Computed values

BaMgO2 (P4/nmm), nitrogen substitutional on oxygen (NO), Wyck. 2c, x/a = 0.25, y/b = 0.25, z/c = 0.66 / r2SCAN with HSE06 band edges / unpaired electron number in the q = +1 state: 2 / unpaired electron number in the q = 0 state: 1 / unpaired electron number in the q = -1 state: 0.00
indium gallium zinc oxide (ZnInGaO4) (R3m), gold substitutional on zinc (AuZn) / r2SCAN with HSE06 band edges / unpaired electron number in the q = +2 state: 1 / unpaired electron number in the q = +1 state: 0.00 / unpaired electron number in the q = 0 state: 1 / unpaired electron number in the q = -1 state: 0.00
beta-La2WO6 (P212121), lanthanum self-interstitial (La(i)) / r2SCAN with HSE06 band edges (remark: further charges may be stable) / unpaired electron number in the q = +3 state: 0.00 / unpaired electron number in the q = +2 state: 1 / unpaired electron number in the q = 0 state: 1
Li2PdO2 (Immm), F on O's site / r2SCAN with HSE06 band edges / unpaired electron number in the q = +1 state: 0.00 / unpaired electron number in the q = 0 state: 1 / unpaired electron number in the q = -1 state: 0.00
BaMo4O8(PO4)2 (I-42m), potassium substitutional on barium (KBa) / r2SCAN with HSE06 band edges (remark: further charges may be stable) / unpaired electron number in the q = 0 state: 1 / unpaired electron number in the q = -1 state: 0.00
BiCuO2 (P21/m), nickel substitutional on copper (NiCu) / r2SCAN+rVV10 with HSE06 band edges / unpaired electron number in the q = +1 state: 2 / unpaired electron number in the q = 0 state: 1 / unpaired electron number in the q = -1 state: 0.00
YSi3N5 (P212121), Mg on Y's site / r2SCAN with HSE06 band edges (remark: further charges may be stable) / unpaired electron number in the q = 0 state: 1 / unpaired electron number in the q = -1 state: 0.00
Mg2CdZnO4 (I-42m), vacancy on the zinc sublattice (VZn) / r2SCAN with HSE06 band edges (remark: further charges may be stable) / unpaired electron number in the q = -1 state: 1 / unpaired electron number in the q = -2 state: 0.00